Calculated properties

1. Co7Zn in Im-3m, double counting: fixed, kelvin: 600: PBEsol+DMFT at 600 K with a fixed double counting proportion of states on the magnetic ions at the poorer edge of the DMFT band gap, defined as 0 if the gap is absent or set by a broad band 0.0 %, mean persistent Co moment (DMFT) 1.1 μB
2. CaFe₄Sb₁₂ skutterudite, double counting: fixed, kelvin: 600: PBEsol+DMFT at 600 K with a fixed double counting proportion of states on the magnetic ions at the poorer edge of the DMFT band gap, defined as 0 if the gap is absent or set by a broad band 0.0 %
3. Fe2Be in I4/mcm, double counting: fixed, kelvin: 600: PBEsol+DMFT at 600 K with a fixed double counting proportion of states on the magnetic ions at the poorer edge of the DMFT band gap, defined as 0 if the gap is absent or set by a broad band 0.0 %
4. TiVSn in I4mm, no. 107, double counting: fixed, kelvin: 600: PBEsol+DMFT at 600 K with a fixed double counting proportion of states on the magnetic ions at the poorer edge of the DMFT band gap, defined as 0 if the gap is absent or set by a broad band 0.0 %
5. MnPoBr₆ in R3, no. 146, double counting: following, kelvin: 600: PBEsol+DMFT at 600 K proportion of states on the magnetic ions at the poorer edge of the DMFT band gap, defined as 0 if the gap is absent or set by a broad band 0.0 %
6. NiTcO₃ in R3̄, no. 148, double counting: following, kelvin: 600: PBEsol+DMFT at 600 K proportion of states on the magnetic ions at the poorer edge of the DMFT band gap, defined as 0 if the gap is absent or set by a broad band 53 %
7. Mn5PtSn2 in P4/mmm, double counting: fixed, kelvin: 600: PBEsol+DMFT at 600 K with a fixed double counting proportion of states on the magnetic ions at the poorer edge of the DMFT band gap, defined as 0 if the gap is absent or set by a broad band 0.0 %
8. YCrI in P3̄m1, no. 164, double counting: following, kelvin: 600: PBEsol+DMFT at 600 K proportion of states on the magnetic ions at the poorer edge of the DMFT band gap, defined as 0 if the gap is absent or set by a broad band 0.0 %
9. MnTaO3F in P21, double counting: following, kelvin: 600: PBEsol+DMFT at 600 K proportion of states on the magnetic ions at the poorer edge of the DMFT band gap, defined as 0 if the gap is absent or set by a broad band 1 %
10. K₂CoPdF₆ in P4/m, no. 83, double counting: following, kelvin: 600: PBEsol+DMFT at 600 K proportion of states on the magnetic ions at the poorer edge of the DMFT band gap, defined as 0 if the gap is absent or set by a broad band 59 %
11. Ba2CuO2Cl2 in I4/mmm, double counting: following, kelvin: 600: PBEsol+DMFT at 600 K proportion of states on the magnetic ions at the poorer edge of the DMFT band gap, defined as 0 if the gap is absent or set by a broad band 77 %
12. LuNi₄As₂ in P4₂/mnm, no. 136: PBEsol+DMFT at 600 K with a fixed double counting proportion of states on the magnetic ions at the poorer edge of the DMFT band gap, defined as 0 if the gap is absent or set by a broad band 0.0 %
13. Cs₂Co₂Se₂Cl in I4/mmm, no. 139, double counting: following, kelvin: 600: PBEsol+DMFT at 600 K proportion of states on the magnetic ions at the poorer edge of the DMFT band gap, defined as 0 if the gap is absent or set by a broad band 0.0 %
14. Cr₂RhIr in P6₃/mmc, no. 194, kelvin: 600: PBEsol+DMFT at 600 K proportion of states on the magnetic ions at the poorer edge of the DMFT band gap, defined as 0 if the gap is absent or set by a broad band 0.0 %
15. TiSiSe₃ in R3̄, no. 148, double counting: following, kelvin: 600: PBEsol+DMFT at 600 K proportion of states on the magnetic ions at the poorer edge of the DMFT band gap, defined as 0 if the gap is absent or set by a broad band 0.0 %
16. K2CrCl4 in P4/mmm, u: 6.4, double counting: following, kelvin: 600: PBEsol+DMFT at 600 K with U = 6.4 eV proportion of states on the magnetic ions at the poorer edge of the DMFT band gap, defined as 0 if the gap is absent or set by a broad band 72 %
17. BaFeCoAs₂ in I4̄m2, no. 119, double counting: fixed, kelvin: 600: PBEsol+DMFT at 600 K with a fixed double counting proportion of states on the magnetic ions at the poorer edge of the DMFT band gap, defined as 0 if the gap is absent or set by a broad band 0.0 %
18. La₂Mn₂O₅ in Ima2, no. 46, double counting: following, kelvin: 600: PBEsol+DMFT at 600 K proportion of states on the magnetic ions at the poorer edge of the DMFT band gap, defined as 0 if the gap is absent or set by a broad band 0.0 %, mean persistent Mn moment (DMFT) 4.8 μB
19. ThFe₂Ge₂ in I4/mmm, no. 139, double counting: fixed, kelvin: 600: PBEsol+DMFT at 600 K with a fixed double counting proportion of states on the magnetic ions at the poorer edge of the DMFT band gap, defined as 0 if the gap is absent or set by a broad band 0.0 %
20. perovskite CdVO3 in Pnma, double counting: following, kelvin: 600: PBEsol+DMFT at 600 K proportion of states on the magnetic ions at the poorer edge of the DMFT band gap, defined as 0 if the gap is absent or set by a broad band 0.0 %
21. cubic Laves phase GdFe₂, double counting: fixed, kelvin: 600: PBEsol+DMFT at 600 K with a fixed double counting proportion of states on the magnetic ions at the poorer edge of the DMFT band gap, defined as 0 if the gap is absent or set by a broad band 0.0 %
22. FeBe₃ in P3m1, no. 156, double counting: fixed, kelvin: 600: PBEsol+DMFT at 600 K with a fixed double counting proportion of states on the magnetic ions at the poorer edge of the DMFT band gap, defined as 0 if the gap is absent or set by a broad band 0.0 %
23. LaNi₈ in R3̄m, no. 166, u: 7.4, double counting: fixed, kelvin: 600: PBEsol+DMFT at 600 K with U = 7.4 eV and a fixed double counting proportion of states on the magnetic ions at the poorer edge of the DMFT band gap, defined as 0 if the gap is absent or set by a broad band 0.0 %
24. Fe4B in P21/c, double counting: fixed, kelvin: 600: PBEsol+DMFT at 600 K with a fixed double counting proportion of states on the magnetic ions at the poorer edge of the DMFT band gap, defined as 0 if the gap is absent or set by a broad band 0.0 %
25. Fe4AlSi8 in P4/mmm, double counting: fixed, kelvin: 600: PBEsol+DMFT at 600 K with a fixed double counting proportion of states on the magnetic ions at the poorer edge of the DMFT band gap, defined as 0 if the gap is absent or set by a broad band 0.0 %
26. MnAsO4·H2O in C2/c: PBEsol+DMFT at 600 K proportion of states on the magnetic ions at the poorer edge of the DMFT band gap, defined as 0 if the gap is absent or set by a broad band 66 %, mean persistent Mn moment (DMFT) 3.9 μB
27. CsCo2S2 in I4/mmm, double counting: fixed, kelvin: 600: PBEsol+DMFT at 600 K with a fixed double counting proportion of states on the magnetic ions at the poorer edge of the DMFT band gap, defined as 0 if the gap is absent or set by a broad band 0.0 %, mean persistent Co moment (DMFT) 1.4 μB
28. manganese(IV) oxide in Pa3̄, no. 205, double counting: following, kelvin: 600: PBEsol+DMFT at 600 K proportion of states on the magnetic ions at the poorer edge of the DMFT band gap, defined as 0 if the gap is absent or set by a broad band 8 %, mean persistent Mn moment (DMFT) 4.8 μB
29. chromium(III) borate in Pnma, no. 62, double counting: following, kelvin: 600: PBEsol+DMFT at 600 K proportion of states on the magnetic ions at the poorer edge of the DMFT band gap, defined as 0 if the gap is absent or set by a broad band 81 %
30. MnSeO3 in R3c, double counting: following, kelvin: 600: PBEsol+DMFT at 600 K proportion of states on the magnetic ions at the poorer edge of the DMFT band gap, defined as 0 if the gap is absent or set by a broad band 0.0 %, mean persistent Mn moment (DMFT) 4.9 μB
31. Rb₂MnO₃ in C2/c, no. 15, double counting: following, kelvin: 600: PBEsol+DMFT at 600 K proportion of states on the magnetic ions at the poorer edge of the DMFT band gap, defined as 0 if the gap is absent or set by a broad band 61 %
32. Mn5O8 in C2/m, double counting: following, kelvin: 600: PBEsol+DMFT at 600 K proportion of states on the magnetic ions at the poorer edge of the DMFT band gap, defined as 0 if the gap is absent or set by a broad band 60 %